Simulation summary

[DFT-r2SCAN] monoclinic Y8RhGa2 in C2/m: main component V_zz of the EFG tensor at Rh = -2.38 ×10²¹ V/m², η of the EFG at Rh = 0.68, main component V_zz of the EFG tensor at Ga = 3.77 ×10²¹ V/m², η of the EFG at Ga = 0.13, Ga quadrupolar coupling magnitude = 15.6 MHz, highest nuclear quadrupole resonance frequency of gallium = 7.82 MHz
[r2SCAN+rVV10] orthorhombic Ba2FeSbS5 in Pnma (remark: without LO-TO splitting): highest phonon wavenumber at q = 0 (without LO–TO splitting) = 393 cm-1